First-principles data

CuPt-ordered GaInSb2 (R3m, rhombohedral) was studied in r2SCAN, where its unit cell volume (hexagonal axes, 12 atoms) equals 384.5 Å³. monoclinic InLiTeSe (Cc, monoclinic) was studied in r²SCAN+rVV10, where its unit cell volume equals 465.6 Å³ and its number of formula units Z equals 4. Within HISS, tetragonal Ga4Si (I4/m, tetragonal) is found to have a unit cell volume of 174.1 Å³, a number of atoms in the cell of 10 and a volume per atom of 17.41 Å³. Within r2SCAN, Ca2PtSe (P4/mmm) is found to have a unit cell volume of 102.0 Å³, a number of formula units Z of 1 and a volume per atom of 25.51 Å³. Cs4Te3Se3 (P1) was studied in PET-OMAD-S+D3(BJ) (machine-learned potential), where its unit cell volume equals 350.2 Å³ and its number of formula units Z equals 1. Within PET-OMat-S (machine-learned potential), rhombohedral GaInSe3 (R3c, rhombohedral) is found to have a unit cell volume (hexagonal axes) of 737.0 Å³ and a number of formula units Z of 6. Within r2SCAN, rhombohedral Al6C3N2 (R-3m, rhombohedral) is found to have a unit cell volume (hexagonal axes, 33 atoms) of 369.6 Å³. Within r2SCAN, orthorhombic Mo6Ta (Fmmm, orthorhombic) is found to have a unit cell volume (Z = 4) of 445.8 Å³. trigonal TaWHfC3 (P3m1, trigonal) was studied in PET-OMAD-S (machine-learned potential), where its unit cell volume equals 66.41 Å³, its number of formula units Z equals 1 and its volume per atom equals 11.07 Å³. ScRuC2 (P4/nmm) was studied in mBEEF, where its unit cell volume (8 atoms) equals 93.09 Å³. Within r²SCAN+U+rVV10, orthorhombic NiPNO5 (Pmn2_1, orthorhombic) is found to have a unit cell volume of 221.1 Å³ and a number of atoms in the cell of 16. Within LDA, tetragonal HgAu2SiSe4 (I-42m, tetragonal) is found to have a unit cell volume (Z = 2) of 390.3 Å³. Within r2SCAN, hexagonal Ga2Sc (P6/mmm, hexagonal) is found to have a unit cell volume of 52.60 Å³ and a number of atoms in the cell of 3. tetragonal AlLi2BSe4 (I-4, tetragonal) was studied in HISS, where its unit cell volume (Z = 2) equals 324.0 Å³ and its volume per atom equals 20.25 Å³. hexagonal TaWTiC (P-6m2, hexagonal) was studied in PBEsol, where its unit cell volume (Z = 2) equals 110.8 Å³. Within PET-OMAD-S (machine-learned potential), monoclinic In3ZrHf2C6 (P2/m, monoclinic) is found to have a unit cell volume of 156.1 Å³ and a number of formula units Z of 1. Within LDA, rhombohedral copper scandium oxide (R3m, rhombohedral) is found to have a unit cell volume (hexagonal axes, Z = 3) of 142.6 Å³ and a volume per atom of 11.88 Å³. MoNi3 (Pmmn) was studied in EAM (force field) (remark: doubtful: it relaxed to a cell whose proportions differ from the given one's by over 8%), where its unit cell volume (Z = 2) equals 95.68 Å³. Within r2SCAN, monoclinic Cd2AgCu3Ge2S4Se4 (C2, monoclinic) is found to have a unit cell volume (32 atoms) of 708.5 Å³ and a volume per atom of 22.14 Å³. tetragonal BaLiTeF (P4/nmm, tetragonal) was studied in PET-MAD-S 1.6+D3(BJ) (machine-learned potential), where its unit cell volume (Z = 2) equals 193.8 Å³. orthorhombic AuBS2 (Pmc2_1, orthorhombic) was studied in optB88-vdW, where its unit cell volume equals 162.2 Å³, its number of formula units Z equals 2 and its volume per atom equals 20.27 Å³. monoclinic Ir2Ca8Sr (C2/m, monoclinic) was studied in r2SCAN, where its unit cell volume (22 atoms) equals 764.1 Å³. Within PBEsol, KSc3Zr2Os2Ir2Au2 (P4/mmm) is found to have a unit cell volume of 222.8 Å³ and a number of formula units Z of 1. orthorhombic Tb3PSe2 (Immm, orthorhombic) was studied in r2SCAN, where its unit cell volume equals 284.6 Å³ and its number of atoms in the cell equals 12. Within r2SCAN, Mg2MnCo5B2 (Pbam) is found to have a unit cell volume (20 atoms) of 216.0 Å³ and a volume per atom of 10.80 Å³. Within PET-MAD-S 1.6 (machine-learned potential), trigonal AgNaBr2 (P3m1, trigonal) is found to have a unit cell volume of 302.6 Å³, a number of formula units Z of 3 and a volume per atom of 25.22 Å³. hexagonal Au5Rb (P6/mmm, hexagonal) was studied in SevenNet-0 (machine-learned potential), where its unit cell volume equals 138.9 Å³ and its number of formula units Z equals 1. Nb3SbO10 (Cm) was studied in SevenNet-0 (machine-learned potential), where its unit cell volume (28 atoms) equals 415.4 Å³. tetragonal dicalcium magnesium disilicate (P-42_1m, tetragonal) was studied in optB86b-vdW, where its unit cell volume equals 306.5 Å³, its number of formula units Z equals 2 and its volume per atom equals 12.77 Å³. orthorhombic Co2IrRu3Ti2 (Pmm2, orthorhombic) was studied in SevenNet-0 (machine-learned potential) (remark: doubtful: it relaxed to a cell whose proportions differ from the given one's by over 8%), where its unit cell volume (8 atoms) equals 108.0 Å³. Within HSE06+D3(BJ), triclinic C4H5NO4S (P-1, triclinic) is found to have a unit cell volume of 305.6 Å³ and a number of atoms in the cell of 30. Within PBE, rock-salt rubidium chloride (Fm-3m, cubic) is found to have a unit cell volume (Z = 4) of 300.6 Å³.